Computed values

## monoclinic TlZnInBr4 in P21/m
r2SCAN+rVV10 results
Zn–Br nearest-neighbor distance: 2.38 Å
Tl–Br nearest-neighbor distance: 3.24 Å
In–Br nearest-neighbor distance: 3.28 Å

## orthorhombic Y7Rh2S2 in Imm2
DFT-r2SCAN results
Y–Rh nearest-neighbor distance: 2.78 Å
Y–S nearest-neighbor distance: 2.89 Å

## tetragonal Y3Ru2Cu in P4/mmm
DFT-r2SCAN results
Y–Ru nearest-neighbor distance: 2.90 Å
Y–Cu nearest-neighbor distance: 3.02 Å

## orthorhombic BaSr2IrO5 in Immm
DFT-r2SCAN results
Ir–O nearest-neighbor distance: 1.92 Å
Sr–O nearest-neighbor distance: 2.46 Å
Ba–O nearest-neighbor distance: 2.92 Å

## triclinic NbSe2ICl in P-1
r2SCAN+rVV10 results
Se–Se nearest-neighbor distance: 2.29 Å
Nb–Cl nearest-neighbor distance: 2.59 Å
Nb–I nearest-neighbor distance: 2.99 Å

## orthorhombic SbOF (antimony(III) oxide fluoride) in Pnma
r2SCAN+rVV10 results
Sb–O nearest-neighbor distance: 2.00 Å
Sb–F nearest-neighbor distance: 2.27 Å

## orthorhombic CsMgPuTe3 in Cmcm
r2SCAN+rVV10 results
Mg–Te nearest-neighbor distance: 2.76 Å
Pu–Te nearest-neighbor distance: 3.16 Å
Cs–Te nearest-neighbor distance: 3.81 Å

## orthorhombic V12NiSn3 in Pmmm
DFT-r2SCAN results
V–V nearest-neighbor distance: 2.29 Å
V–Ni nearest-neighbor distance: 2.61 Å
V–Sn nearest-neighbor distance: 2.74 Å

## orthorhombic Sc8Fe2In in Imm2
DFT-r2SCAN results
Sc–Fe nearest-neighbor distance: 2.55 Å
Sc–In nearest-neighbor distance: 2.86 Å

## monoclinic C4H4O4 in Pc
r2SCAN+rVV10 results
H–O nearest-neighbor distance: 1.02 Å
C–H nearest-neighbor distance: 1.09 Å
C–O nearest-neighbor distance: 1.23 Å

## hexagonal TaV2InC2 in P63/mmc
DFT-r2SCAN results
V–C nearest-neighbor distance: 2.03 Å
Ta–C nearest-neighbor distance: 2.23 Å
V–In nearest-neighbor distance: 2.93 Å

## NaBiWTeO8 in I-4
DFT-r2SCAN results
W–O nearest-neighbor distance: 1.79 Å
Te–O nearest-neighbor distance: 1.83 Å
Bi–O nearest-neighbor distance: 2.45 Å
Na–O nearest-neighbor distance: 2.48 Å

## orthorhombic FrSrAt3 in Cmcm
r2SCAN+rVV10 results
Sr–At nearest-neighbor distance: 3.33 Å
Fr–At nearest-neighbor distance: 4.01 Å

## monoclinic NiInTiS3 in P21/m
DFT-r2SCAN results
Ni–S nearest-neighbor distance: 2.21 Å
Ti–S nearest-neighbor distance: 2.39 Å
In–S nearest-neighbor distance: 2.92 Å

## Sc4GaSnC2 in P-6m2
DFT-r2SCAN results
Sc–C nearest-neighbor distance: 2.26 Å
Sc–Ga nearest-neighbor distance: 3.03 Å
Sc–Sn nearest-neighbor distance: 3.20 Å

## orthorhombic TaNb2Au in Cmmm
DFT-r2SCAN results
Au–Au nearest-neighbor distance: 2.80 Å
Nb–Nb nearest-neighbor distance: 2.80 Å
Ta–Ta nearest-neighbor distance: 2.80 Å

## orthorhombic SrNpO3 in Imma
r2SCAN+U results
Np–O nearest-neighbor distance: 2.24 Å
Sr–O nearest-neighbor distance: 2.49 Å

## monoclinic Na3Ca2UO6 in C2/m
r2SCAN+U results
U–O nearest-neighbor distance: 2.16 Å
Ca–O nearest-neighbor distance: 2.36 Å
Na–O nearest-neighbor distance: 2.45 Å

## monoclinic C15H19NO3 in P21
r2SCAN+rVV10 results
H–O nearest-neighbor distance: 0.97 Å
C–H nearest-neighbor distance: 1.08 Å
C–O nearest-neighbor distance: 1.21 Å
C–C nearest-neighbor distance: 1.39 Å
C–N nearest-neighbor distance: 1.47 Å

## monoclinic Li3Rh2IrO6 in C2/m
DFT-r2SCAN results
Ir–O nearest-neighbor distance: 2.07 Å
Rh–O nearest-neighbor distance: 2.07 Å
Li–O nearest-neighbor distance: 2.18 Å

## 2H-LiTaSe2 in P63/mmc
DFT-r2SCAN results
Ta–Se nearest-neighbor distance: 2.61 Å
Li–Se nearest-neighbor distance: 2.67 Å

## monoclinic Ni2Rh in C2/c
DFT-r2SCAN results
Ni–Ni nearest-neighbor distance: 2.52 Å
Ni–Rh nearest-neighbor distance: 2.52 Å

## tetragonal Hf3Cu in P4/mmm
DFT-r2SCAN results
Hf–Cu nearest-neighbor distance: 2.82 Å
Hf–Hf nearest-neighbor distance: 3.12 Å

## orthorhombic PaO2I in Cmcm
r2SCAN+rVV10 results
Pa–O nearest-neighbor distance: 2.09 Å
Pa–I nearest-neighbor distance: 3.19 Å

## BiSbS3 in C2/m
r2SCAN+rVV10 results
Sb–S nearest-neighbor distance: 2.50 Å
Bi–S nearest-neighbor distance: 2.69 Å

## layered perovskite Li2SrTa2O7 in I4/mmm
DFT-r2SCAN results
Ta–O nearest-neighbor distance: 1.87 Å
Li–O nearest-neighbor distance: 2.06 Å
Sr–O nearest-neighbor distance: 2.74 Å

## monoclinic Na2LaPuO6 in P21/c
r2SCAN+U results
Pu–O nearest-neighbor distance: 1.99 Å
La–O nearest-neighbor distance: 2.36 Å
Na–O nearest-neighbor distance: 2.37 Å